formula  space group  system  method  remark  result
rhombohedral CaCN2  No. 166  calcium-site dysprosium  r²SCAN with HSE06 band edges  further charges may be stable; 4f levels left out  E(+/-) - E_VBM 4.00 eV; E_CBM - E(+/-) 0.82 eV
monoclinic BaY4Si5O17  No. 11  barium vacancy  HSE06  further charges may be stable  E(2+/+) - E_VBM 1.05 eV; E_CBM - E(2+/+) 5.59 eV; E(+/2-) - E_VBM 1.26 eV; E_CBM - E(+/2-) 5.38 eV
orthorhombic Ba2MgBi2  No. 36  bismuth-site oxygen, site 4a at 0 0.17 0.73  r²SCAN+rVV10 with HSE06 band edges  -  E(+/0) - E_VBM 0.45 eV; donor ionization energy (+/0) 0.50 eV
chalcopyrite MgSnP2  -  magnesium vacancy  HSE06  further charges may be stable  E(+/0) - E_VBM 0.86 eV; donor ionization energy (+/0) 1.23 eV; E(0/2-) - E_VBM 1.01 eV; E_CBM - E(0/2-) 1.09 eV
V2O3(SeO3)2  P21/c  V vacancy, site 4e at 0.39 0.13 0.63  HSE06  -  E(-/2-) - E_VBM 2.50 eV; E_CBM - E(-/2-) 0.80 eV; E(2-/3-) - E_VBM 2.97 eV; E_CBM - E(2-/3-) 0.33 eV; E(3-/5-) - E_VBM 3.18 eV; E_CBM - E(3-/5-) 0.12 eV
orthorhombic CdP2  -  phosphorus-site germanium, site 4a at 0.12 0.44 0.35  HSE06  -  E(+/0) - E_VBM 0.17 eV; donor ionization energy (+/0) 1.94 eV; acceptor ionization energy (0/-) 0.72 eV; E_CBM - E(0/-) 1.40 eV
monoclinic HfO2  -  pair made of the hydrogen interstitial and the hydrogen interstitial  HSE06  -  E(2+/0) - E_VBM 3.46 eV; E_CBM - E(2+/0) 2.23 eV; E(0/2-) - E_VBM 4.62 eV; E_CBM - E(0/2-) 1.07 eV
hexagonal ScAl3C3  No. 194  aluminum-site magnesium, site 4f at 1/3 2/3 0.63  HSE06  -  acceptor ionization energy (0/-) 0.00 eV; E_CBM - E(0/-) 0.74 eV
CdGa4Sb4Se  R3m  interstitial H  r²SCAN+rVV10 with HSE06 band edges  -  E(+/-) - E_VBM 0.32 eV; E_CBM - E(+/-) 0.48 eV
orthorhombic MgScGaO4  No. 74  scandium-site praseodymium  r²SCAN with HSE06 band edges  4f levels left out  E(+/0) - E_VBM 0.76 eV; donor ionization energy (+/0) 4.02 eV
monoclinic C6H2PO2F5  No. 4  fluorine-site sulfur, site 2a at 0.22 0.74 0.64  HSE06  -  E(+/0) - E_VBM 0.55 eV; donor ionization energy (+/0) 4.49 eV; acceptor ionization energy (0/-) 2.88 eV; E_CBM - E(0/-) 2.16 eV
ferroelectric LiNbO3  R3c  interstitial H  r²SCAN with HSE06 band edges  -  E(+/0) - E_VBM 4.32 eV; donor ionization energy (+/0) 0.72 eV